tetragonal CuPN₂ (I4̄2d, tetragonal), CB electrons
functional: PBEsol on HSE06 bands + SOC
300 K effective mass for conductivity in the a direction: 0.35 m_0
c-axis conductivity mass at 300 K: 0.51 m_0